Computed values

compound  space group  theory  result
La₃Ni₂Rh₂As₄  P-3m1  DFT-r2SCAN  unit cell volume 224.8 Å³; number of atoms in the cell 11
RaSiF₆  F-43m  DFT-r2SCAN  unit cell volume 545.9 Å³; number of formula units Z 4
HfTaNb₄B₈  C2/m  DFT-r2SCAN  unit cell volume (28 atoms) 295.8 Å³
Nb  Im-3m  DFT-PBE  unit cell volume 36.24 Å³; number of atoms in the cell 2